Calculated properties

BaCaMn$_{2}$O$_{5}$ (space group P4/mmm); HSE06; magnitude of the largest Mn magnetic moment within atomic spheres 3.18 μ_B
CaHfO$_{7}$Ti$_{2}$ (space group P-1), V$_{\mathrm{O}}$, site 2i at 0.07 0.22 0.79; r²SCAN with HSE06 band edges (remark: further charges may be stable); emission FWHM at room temperature for hole capture in charge state +1 0.47 eV
Mg2BeZnS4 (space group R3m); PBEsol; elastic stiffness constant C$_{13}$ 43.50 GPa; elastic stiffness constant C$_{33}$ 138.9 GPa; elastic stiffness constant C$_{44}$ 16.91 GPa; Poisson's ratio from the Hill-averaged bulk and shear moduli 0.343; speed of sound (longitudinal, polycrystalline) 6.144 km s⁻¹; speed of sound (shear waves, polycrystal) 3.004 km s⁻¹
BaCuNiSi (space group P-3m1); r2SCAN; interband part of Im ε(ω) at a photon energy of 3 eV 7.1; interband part of Im ε(ω) at a photon energy of 5 eV 5.2
Al4P3Bi (space group R3m); HSE06 (remark: doubtful: it includes the strain energy of another functional's geometry); formation energy -0.46 eV/atom
MnSb$_{2}$Se$_{4}$ (space group C2/m); r²SCAN+rVV10 shifted to the HSE06 gap; principal refractive index at 589 nm (axis inclined 5° to c) 4.30; refractive index n for 589 nm light polarised nearly normal to the b–c plane 4.75; index of refraction for b-polarized light (589 nm) 5.16
La$_{2}$Si$_{3}$Zn$_{5}$ (space group P-4m2); r2SCAN; real dielectric function ε$_{1}$(633 nm) -8.0; imaginary permittivity ε″ at 633 nm 29
ordered Ba$_{0.2}$Ca$_{0.8}$Pd (space group P4/mmm); r2SCAN; shortest Ca–Pd bond length 2.97 Å; shortest Ba–Pd bond length 3.36 Å